DFT results

formula	symmetry	method	bulk modulus [GPa]
Mg2Zn11	Pm-3	r2SCAN	83
Rb2Cd(SeO3)2	R-3m	r2SCAN	49
rhombohedral YOF	R-3m	r²SCAN+rVV10	151
BaBi2O4	C2/m	r2SCAN	19